Calculated properties

Calculations on intermetallic V11Fe (Immm) with PBEsol yield a volume of the conventional unit cell of 302.3 Å³ and a number of atoms in the cell of 24. Calculations on intermetallic MgLaAu2Zn2 (P-3m1) with vdW-DF-C09 yield a cell volume V (6 atoms) of 117.3 Å³. With r2SCAN, we obtain for Ba7HfTa8O16N8 (Pmm2) a unit-cell volume (40 atoms) of 560.0 Å³. With PBEsol, we obtain for MoWIrCu (F222) a unit-cell volume of 225.3 Å³ and a number of formula units Z of 4. With rev-vdW-DF2, we obtain for the calcium platinum phosphide CaPtP (P63/mmc) a unit cell volume (Z = 2) of 119.0 Å³. With PET-OMAD-S (machine-learned potential), we obtain for the hafnium zirconium nitride Hf3Zr2N5 (Immm) a volume of the unit cell of 230.7 Å³ and a number of formula units Z of 2. Calculations on intermetallic TaAl (Cmmm) with PBE yield a unit-cell volume (Z = 2) of 67.22 Å³ and a volume per atom of 16.81 Å³. With PET-OMat-S (machine-learned potential), we obtain for the calcium titanium nitride CaTi2N3 (Immm) a volume of the conventional unit cell (12 atoms) of 144.7 Å³.